Computed values

compound & symmetry & theory & result \\
\hline
C15 SrAl$_2$ & - & PBE & volume of the unit cell 569.6 Å³; number of atoms in the cell 24 \\
TaPt$_2$ & #139 & rev-vdW-DF2 & volume of the unit cell (Z = 2) 97.33 Å³ \\
KZnP & #194 & r2SCAN & volume of the unit cell 144.7 Å³; number of formula units Z 2 \\
Ag$_4$Mn$_3$O$_8$ & #155 & r²SCAN+U & volume of the unit cell (hexagonal axes) 2119 Å³; number of atoms in the cell 180 \\